4H hexagonal elemental silver was studied in r²SCAN+rVV10, where its unit cell volume (4 atoms) equals 67.80 Å³.

TaW2Co2 intermetallic [I4/mmm, #139] was studied in EAM (force field), where its unit cell volume (Z = 2) equals 146.6 Å³.

Within r²SCAN+rVV10, copper indium telluride (CuIn5Te8) [C2, #5] is found to have a unit cell volume (28 atoms) of 955.6 Å³ and a volume per atom of 34.13 Å³.

CaRhBi intermetallic [Pnma, #62] was studied in r2SCAN, where its unit cell volume (12 atoms) equals 277.4 Å³ and its volume per atom equals 23.12 Å³.

Within PET-OMat-S (machine-learned potential), GeSiCSn [P3m1, #156] is found to have a unit cell volume (4 atoms) of 75.96 Å³ and a volume per atom of 18.99 Å³.

Within MACE-MPA-0 (machine-learned potential), Ni6Fe4CoPt intermetallic [P1, #1] is found to have a unit cell volume of 141.4 Å³ and a number of formula units Z of 1.

Within optB86b-vdW, Mn3O4 [I41/amd] is found to have a unit cell volume of 307.7 Å³ and a number of atoms in the cell of 28.

SnGeSi10 [Cm, #8] was studied in PBE, where its unit cell volume (24 atoms) equals 521.9 Å³.

Within r2SCAN, Nb3Os [Fm-3m] is found to have a unit cell volume (Z = 4) of 267.4 Å³ and a volume per atom of 16.71 Å³.

Within r2SCAN, BeAl2P2S [P-6m2, #187] is found to have a unit cell volume (Z = 1) of 111.5 Å³ and a volume per atom of 18.59 Å³.

Within PBEsol, InYGa intermetallic [P-62m, #189] is found to have a unit cell volume of 200.0 Å³ and a number of atoms in the cell of 9.

Within MEAM (force field), Fe3Pd [Cmmm] (remark: doubtful: it relaxed to a cell whose proportions differ from the given one's by over 8%) is found to have a unit cell volume (8 atoms) of 100.8 Å³.

potassium lithium fluoride (KLiF2) [C2/m, #12] was studied in PBEsol+D3(BJ), where its unit cell volume (24 atoms) equals 326.6 Å³ and its volume per atom equals 13.61 Å³.

Within r2SCAN, Pt2Ga3 intermetallic [P-3m1, #164] is found to have a unit cell volume (5 atoms) of 81.80 Å³.

Ti4Cr2CN [P-3m1] was studied in PBEsol, where its unit cell volume (8 atoms) equals 98.55 Å³.

Ba8Sb4OH2 [I4/mmm, #139] was studied in PBEsol, where its unit cell volume equals 985.5 Å³ and its number of formula units Z equals 2.

Mg4La2PtPd intermetallic [Amm2, #38] was studied in SevenNet-0 (machine-learned potential), where its unit cell volume (16 atoms) equals 382.6 Å³.

Mg15CrSi8O32 [C2/m, #12] was studied in r²SCAN0, where its unit cell volume equals 1036 Å³, its number of formula units Z equals 2 and its volume per atom equals 9.250 Å³.

B2 cobalt aluminide was studied in rev-vdW-DF2, where its unit cell volume (2 atoms) equals 22.81 Å³.

WReS2Se2 [Pm, #6] was studied in PBE+D3(BJ), where its unit cell volume equals 223.1 Å³ and its number of formula units Z equals 2.

tetragonal barium plumbate [I4/mcm, #140] was studied in PBE0, where its unit cell volume (20 atoms) equals 309.9 Å³.

Within r2SCAN, Ti3W intermetallic [P21/m, #11] is found to have a unit cell volume of 134.5 Å³ and a number of formula units Z of 2.

Within r2SCAN, C15 Laves phase BaPd2 [Fd-3m, #227] is found to have a unit cell volume (Z = 8) of 514.6 Å³.

lanthanum vanadium oxide (La3VO6) [P-62m, #189] was studied in r2SCAN, where its unit cell volume (Z = 1) equals 201.3 Å³ and its volume per atom equals 20.13 Å³.

Within r²SCAN+rVV10, ScSbSe2 [C2/m, #12] is found to have a unit cell volume of 872.0 Å³ and a number of formula units Z of 8.

gallium aluminum phosphide (GaAlP2) [P-4m2, #115] was studied in PBEsol, where its unit cell volume equals 81.15 Å³ and its number of formula units Z equals 1.

Within r2SCAN, strontium hafnium oxide (Sr3Hf2O7) [Ccce, #68] is found to have a unit cell volume (Z = 4) of 698.4 Å³.

Within PET-OMat-S+D3(BJ) (machine-learned potential), GeSi3C4 [P3m1, #156] is found to have a unit cell volume of 85.33 Å³, a number of atoms in the cell of 8 and a volume per atom of 10.67 Å³.

Within HSE06, barium tantalum tin oxide (Ba2TaSnO6) [P4/mmm, #123] is found to have a unit cell volume of 144.9 Å³ and a number of formula units Z of 1.

Ag2CdSiS4 [I-42m, #121] was studied in HSE06, where its unit cell volume equals 360.1 Å³ and its number of atoms in the cell equals 16.

Within PET-OMAD-S (machine-learned potential), Na2Bi2S3Se [Imm2, #44] is found to have a unit cell volume of 379.1 Å³ and a number of atoms in the cell of 16.

zirconium thallium nitride (Zr2Tl2N) [P-3m1, #164] was studied in r2SCAN, where its unit cell volume (Z = 1) equals 96.65 Å³.